Computed values

[r2SCAN with hybrid band edges] amorphous Hf0.6Ti0.4O1.45N0.36 on 1L MoS2 (remark: a learned potential made the glass; this method failed its lab check): electron barrier = 1.142 eV, hole barrier = 0.796 eV
[GGA-PBEsol] Ac2SeSBr2 in P-4m2, no. 115, biaxially strained by +0.5% in the (001) plane: lowest optical phonon at the zone centre (negative if imaginary) = 53.72 cm⁻¹, mean electronic relative permittivity = 5.197, long-wavelength refractive index (mean over directions) = 2.280, birefringence (extraordinary less ordinary index) = -0.116
[r²SCAN] Sr2Ni4GeSb3 in P-4m2, no. 115: nearest neighbours (Ni–Ge) = 2.51 Å, nearest neighbours (Ni–Sb) = 2.51 Å, nearest neighbours (Sr–Sb) = 3.35 Å
[r2SCAN+SOC] MgZrPtAg in F-43m: density of states within about 0.2 eV of the Fermi level = 0.633 states/eV per atom, mean Fermi velocity = 4.165 10⁵ m/s